- glassy Si21Al10.2Zr3.9O65: r²SCAN+rVV10 (remark: a learned potential made the glass) mass density (ρ) 2.756 g/cm^3, Young's modulus of elasticity 82.328 GPa, mean cationic coordination number ⟨CN⟩ 4.230, average bond length 1.732 Å, formation energy per atom (E_form) -3.061 eV/atom
- RbCa2ReN4 (space group Pmn2_1): r2SCAN theoretical band gap Eg 3.21 eV
- CsRbCa2Sb2 (space group P4mm): PBEsol (remark: doubtful) electron effective mass m* 0.59 m_0
- RbNa2TlI4 (space group P2/m): r²SCAN+rVV10 band center ε_5p − E_VBM of occupied I states -1.27 eV
- monoclinic hafnium oxide, Ba–Sc defect pair (Ba_{Hf}–Sc_{Hf}): PBE0 (remark: the host may rearrange around Ba_Hf–Sc_Hf(-1)) (1-/3-) charge transition level above the VBM 2.49 eV
- YVF5 (space group C2/c): r²SCAN+U elastic modulus c11 212 GPa, elastic modulus c12 27.9 GPa, elastic modulus c13 65.8 GPa, elastic modulus c22 166 GPa, elastic modulus c23 72.6 GPa, elastic modulus c33 135 GPa
- NaTl5Pb5 (space group Cm): the Boltzmann equation for a metal (r²SCAN, scaled by Ziman's formula, with PBEsol's spin-orbit correction) electrical resistivity due to phonon scattering at 77 K in the Ziman approximation, using r2SCAN with any correction for spin-orbit interaction 29.17 μΩ·cm
- Ru2TiGe (space group Fm-3m), (110) surface, ending in Ru2TiGe over Ru2TiGe: r2SCAN workfunction 4.36 eV
- palmierite-type strontium orthovanadate: r2SCAN E_above_hull 0.0 meV per atom, cohesive energy of the solid 6.01 eV/atom, calculated density 4.48 g/cm^3
- sodium vanadyl phosphate (space group Pnma): r²SCAN+U magnitude of e²qQ/h at the V site 6.81 MHz, frequency of the uppermost V NQR line 1.45 MHz, electric field gradient (EFG) Vzz at phosphorus nuclei 0.77 ×10²¹ V/m², P-site field-gradient asymmetry parameter 0.62
- YAgTeSe (space group Cmm2): r²SCAN+rVV10 centroid of the Ag-projected phonon DOS 67 1/cm, centroid of the Y-projected phonon DOS 130 1/cm, centroid of the Te-projected phonon DOS 108 1/cm, centroid of the Se-projected phonon DOS 130 1/cm
- Rb2K3IO6 (space group C2/m): r2SCAN E_above_hull 0.0 meV per atom, cohesive energy of the solid 3.21 eV/atom, calculated density 3.95 g/cm^3, formation energy E_f calculated with spin–orbit coupling (SOC) -1.339 eV/atom
- Ni6RhCu (space group Fmmm): r²SCAN + SOC orbital magnetic moment of copper with spins along c 0.003 μ_B
- Ta2RuRh (space group Fm-3m): WC D(E) averaged from about 0.2 eV below to about 0.2 eV above EF 1.471 states/eV per atom, mean carrier speed at the Fermi energy 3.268 10⁵ m/s
- Al3B2P5 (space group R3m): r2SCAN frequency of the lowest Γ-point optical mode (negative values denote imaginary frequencies) 80.61 1/cm, isotropic average of the lattice thermal conductivity tensor at 300 K 30.86 W m-1 K-1, phonon thermal conductivity κph in the plane normal to c at 300 K 33.49 W m-1 K-1, lattice thermal conductivity (κxx + κyy + κzz)/3 at 300 K with one isotope per element 31.06 W m-1 K-1
- HZO (space group Pc), Al–Ta defect pair (Al_{Zr}–Ta_{Hf}), alloy with ordered site occupancy: PBE0 (remark: some electrons of Al_Zr–Ta_Hf(-3) may be the host's own) E_bind for (Al_{Zr}–Ta_{Hf})′′′ from Al_{Zr}′ + Ta_{Hf}′′ (positive means attraction) -0.01 eV
- PtNb2S6, neutral vacancy on the S sublattice (V_{S}) (site 1 of 3) in a sheet, calculated in a cell of 27 atoms: MS-B86bl D(E) averaged from about 0.4 eV below to about 0.4 eV above EF 0.261 states/eV per atom
- KSb(NO3)F3 (space group Pbca): r2SCAN electric field gradient (EFG) Vzz at potassium nuclei 0.79 ×10²¹ V/m², K-site field-gradient asymmetry parameter 0.99, magnitude of e²qQ/h at the K site 1.15 MHz, frequency of the uppermost K NQR line 0.662 MHz, electric field gradient (EFG) Vzz at antimony nuclei -34.7 ×10²¹ V/m², Sb-site field-gradient asymmetry parameter 0.02
- La4Cu6MnS10 (space group P-1): LDA (remark: in its own antiferromagnetic order) net magnetization 0.00 μB per atom
- Ca2Cu3AgGa4 (space group P-4m2): r2SCAN N_3d(EF) of Ca in states/(eV·Ca atom) 0.45, N_3d(EF) of Cu in states/(eV·Cu atom) 0.12, N_4d(EF) of Ag in states/(eV·Ag atom) 0.089, N_4s(EF) of Ga in states/(eV·Ga atom) 0.054, N_4p(EF) of Ga in states/(eV·Ga atom) 0.62
- ZnGa2GeP4(102) surface (space group I-4): r2SCAN surface energy σ 0.91 J/m2
- Sc4SnN3(10-12) surface (space group P6_3/mmc): r2SCAN workfunction 3.08 eV
- HgHI (space group C2): r²SCAN+rVV10 hole effective mass at 20 degrees from the direction perpendicular to the bc plane 4.0 m_0, effective mass of holes in the b direction 4.1 m_0, hole effective mass along [10−1] 8.0 m_0
- RbHI2 (space group C2/c): LDA theoretical band gap Eg 3.55 eV
- Zr2BN(001) surface (space group Cmcm), t_film = 6.4 Å: PBEsol D(E) averaged from about 0.2 eV below to about 0.2 eV above EF 0.500 states/eV per atom
- CaAlGeF (space group P4/nmm): r2SCAN occupation n_2p per F atom 5.8, band center ε_2p − E_VBM of occupied F states -7.17 eV
- Cs4Ge(P2S6)2 (space group C2/c): r²SCAN+rVV10 mean atoms-in-molecules (AIM) basin volume for Cs 37.6 Å^3, mean atoms-in-molecules (AIM) basin volume for Ge 12.6 Å^3, mean atoms-in-molecules (AIM) basin volume for P 10.7 Å^3, mean atoms-in-molecules (AIM) basin volume for S 33.7 Å^3
- Zr3CoNiIrAl3 (space group P-6): r2SCAN spontaneous magnetization 0.052 T, Fermi-level spin polarization 15 %
- TiFe4Ir (space group F-43m): r²SCAN + SOC orbital magnetic moment of titanium with spins along the a axis -0.065 μ_B, orbital magnetic moment of iron with spins along the a axis 0.076 μ_B, orbital magnetic moment of iridium with spins along the a axis 0.143 μ_B
- Cs5OsO6 (space group C2/m): r2SCAN effective mass of holes in the b direction 16 m_0, hole mass 11° off [101] 18 m_0, hole mass 13° off [10−1] 20 m_0
- Hf3TaMn3Fe5 (space group P3m1): r2SCAN site-resolved magnetic moment (Ta) -0.81 μ_B, site-resolved magnetic moment (Mn) 2.35 μ_B
- TbCo3B2 (space group P6/mmm), (11-20) surface, ending in half a plane of Co over TbCoB2: r2SCAN isotropic part of the surface stress tensor (positive for tension) 0.0 N/m